[r²SCAN+rVV10] Os(10-10) contact to 1L Sb2Te3 (remark: the sheet didn't stay whole): work per unit area to rigidly separate the interface = 3.547 J m-2, interlayer distance = 2.007 Å, contact work function = 5.183 eV, sheet-induced vacuum level shift = -0.536 eV
[GGA-PBEsol] HfZr2TiO8 (No. 6), +1% biaxial strain in the (001) plane (remark: without LO-TO splitting): maximum zone-center phonon frequency (no LO-TO splitting) = 954 cm⁻¹
[r²SCAN] CaTi2O4-type MgAl2O4, vanadium replacing magnesium, 1 in 10: calculated HOMO-LUMO gap = 2.336 eV
[r²SCAN] Cs2MgGe4 (Pccn), (010) surface: surface energy σ = 0.10 J m-2
[r²SCAN+rVV10] Ac2GeTe (No. 166): R(450 nm) = 33 %, R(550 nm) = 27 %, R(633 nm) = 31 %, R(650 nm) = 32 %
[r²SCAN+rVV10] Na2SrI2Br2 (No. 12): closest Na–Br contact distance = 2.94 Å, closest Na–I contact distance = 3.06 Å, closest Sr–Br contact distance = 3.10 Å
[r²SCAN] CaNiCuP2 (I-4m2): ρλ figure of merit along the worst transport axis = 18.0 ×10⁻¹⁶ Ω m²
[r²SCAN] HfAl7 (No. 225): R(450 nm) = 68 %, R(550 nm) = 73 %, R(633 nm) = 81 %, R(650 nm) = 81 %
[r²SCAN+rVV10] HgCdSnS4 (No. 82): ρ_calc = 5.31 g/cc, energy relative to competing phases = 46 meV per atom, E_coh = 3.02 eV per atom
[r²SCAN] Mg2HgZnS4 (I-42m): net magnetic moment μ = 0.00 μB/atom
[r²SCAN] Zr3FeSi3 (No. 12): d ln M/d ln V = 2.25, K = 147 GPa
[r²SCAN+U+rVV10] Ni2IBr3 (No. 164): closest Ni–Br contact distance = 2.57 Å, closest Ni–I contact distance = 2.71 Å
[r²SCAN] MgRhNiIn (No. 216): electronic density of states near the Fermi level (within about 0.2 eV) = 0.538 states/eV per atom, mean Fermi speed = 4.572 10⁵ m/s
[r²SCAN] Y2CoPt (No. 38): average partial charge on yttrium by Bader partitioning = 1.62 e, average partial charge on cobalt by Bader partitioning = -1.16 e, average partial charge on platinum by Bader partitioning = -2.07 e
[r²SCAN] MnCo3Sb12 (No. 148): Mn 3d contribution to N(EF) in states per eV per Mn atom = 0.74, Co 3d contribution to N(EF) in states per eV per Co atom = 0.22, Sb 5s contribution to N(EF) in states per eV per Sb atom = 0.021, Sb 5p contribution to N(EF) in states per eV per Sb atom = 0.089
[GGA-PBEsol] (10-11) BaIn2Ge2 surface (No. 164): surface energy σ = 0.45 J m-2
[r²SCAN] Sr3Pd4P4 (No. 47): heat of formation = -1.04 eV per atom
[r²SCAN] Ti4InSnN2 (No. 187): bulk modulus B = 151 GPa
[r²SCAN] TiVCo (Amm2): ρλ figure of merit along the worst transport axis = 33.4 ×10⁻¹⁶ Ω m²
[r²SCAN+rVV10 with HSE06 band edges] I41/amd TiO2(112) on I41/a SrMoO4(001): VBO (film − the substrate) = 0.85 eV, CBO (film − the substrate) = -0.74 eV
[r²SCAN] MgHf4InC2 (No. 187): optical absorption per unit volume of a small spherical particle in water between 400 and 700 nm = 18 μm²/μm³, optical absorption per unit volume of a small spherical particle in water between 700 and 1350 nm = 5.9 μm²/μm³
[r²SCAN] Ca2Yb(BO3)2 (No. 12): heat of formation = -3.04 eV per atom
[r²SCAN shifted to the HSE06 gap] TlZn3GaO6 (No. 160): calculated onset energy in excess of the band gap Eg = 0.21 eV, optical absorption edge at 10 μm⁻¹ (direct transitions only) = 3.53 eV, α at 589 nm (direct transitions only) = 0.71 per μm, ideal solar cell efficiency for a 0.5 μm thick absorber with direct absorption only = 18.1 %
[r²SCAN] Mg6Cu16Si7-type Nb6Ni16Ge7: plasma frequency ωp = 1.9 eV, root-mean-square Fermi velocity = 0.16 ×10⁶ m/s, ω_log = 18 meV, Allen–Dynes root-mean-square phonon frequency ω2 = 20 meV, λ⟨ω²⟩ = 140 meV², phonon energy at 50% of the integrated e-ph coupling strength λ = 18 meV